DFT results

Formula & Space group & Functional & Remark & Result \\
\hline
Ru3Co3Ni2Al4 & P2/m & r²SCAN & doubtful & unit cell volume 145.3 Å³; number of formula units Z 1 \\
Mg$_2$InPN$_4$ & Pc & HSE06+D3 & - & unit cell volume (16 atoms) 185.8 Å³; volume per atom 11.61 Å³ \\
WMn$_2$Sn & Fm$\bar{3}$m & r²SCAN & - & unit cell volume (Z = 4) 223.1 Å³ \\
CoGaAl$_2$ & Cm & r²SCAN & - & unit cell volume 458.9 Å³; number of atoms in the cell 32 \\
TiSn2S3Se3 & R3 & HSE06+D3(BJ) & - & unit cell volume (hexagonal axes, 27 atoms) 602.1 Å³ \\
BaCuPdF6 & C2 & r²SCAN+U & - & unit cell volume 295.9 Å³; number of formula units Z 2; volume per atom 16.44 Å³ \\
NaYIn$_4$S$_8$ & R3m & r²SCAN & - & unit cell volume (hexagonal axes) 1015 Å³; number of formula units Z 3 \\
Nb3TiO8 & Cmmm & MACE-MPA-0 (machine-learned potential) & - & unit cell volume (Z = 2) 284.5 Å³; volume per atom 11.85 Å³ \\